Calculated properties

compound  space group  case  method  remark  result
TaV2MoO6  R3  at 5 GPa  PBEsol+SOC  doubtful  largest on-site spin moment 1.946 Bohr magnetons; largest absolute orbital contribution to an atom's magnetic moment 0.039 Bohr magnetons
P63/mmc BaNiO3(10-10) on C2/c Ta2O5(100)  -  -  r2SCAN+rVV10  -  work of separation 0.957 J m-2; minimum interfacial distance 2.23 angstrom; interface dipole potential -2.92 eV
Mg3Pd2Ag3  P-62m  -  AM05  -  E_form -0.34 eV atom⁻¹
Pd3Te2  Cmcm, No. 63  -  r2SCAN+rVV10  -  bulk modulus 122 GPa
Sr2SnO4  P21/c, No. 14  -  HSE06  -  Sn-site bond length averaged over the 4 nearest neighbours 1.956 angstrom
Zr2Ni12P7  P-6, No. 174  Ni_Zr + Zr_Ni antisite pair, charge: 0  r2SCAN  -  E_f (close antisite pair) 2.16 eV
MgSnPSb  I212121  -  LDA  doubtful: it includes the strain energy of another functional's geometry  E_form -0.15 eV atom⁻¹
CaCuScTe3  P21/m, No. 11  -  r2SCAN+rVV10  -  Cu 3d orbital occupancy per atom 9.8; centroid of the occupied Cu 3d PDOS (E_VBM = 0) -2.59 eV; Sc 3d orbital occupancy per atom 1.7; centroid of the occupied Sc 3d PDOS (E_VBM = 0) -2.74 eV; Te 5s orbital occupancy per atom 1.8; centroid of the occupied Te 5s PDOS (E_VBM = 0) -11.37 eV
C13H21ClO4  P-1, No. 2  -  r2SCAN+rVV10  -  G-modulus 4.7 GPa; Young modulus 12.4 GPa; Poisson ratio (ν) 0.32; calculated density 1.39 g/cm3; bulk modulus (K) 11.0 GPa; universal anisotropy index A^U 4.5
Sr3LaSb3  Cc, No. 9  -  r2SCAN+rVV10  -  bulk modulus 41 GPa
ZrIrGa  P-62m, No. 189  -  r2SCAN  metallic, and in good metals electrons carry most of the heat  Pugh's ratio B/G 2.87; longitudinal wave speed c_L 4.79 km/s; transverse acoustic velocity 2.34 km/s; mean sound velocity v_m 2.62 km/s; Debye temperature T_D 303 K; lower limit of lattice thermal conductivity 0.79 W/(m·K)
Y4CoPd3Sb4  P-43m, No. 215  double counting: fixed, bands: pbesol, kelvin: 600  PBEsol+DMFT at 600 K with a fixed double counting  -  magnetic-ion share of the DMFT DOS at the gap edge where that share is smaller (0 if gapless or if a wide band sets the gap) 0.00 %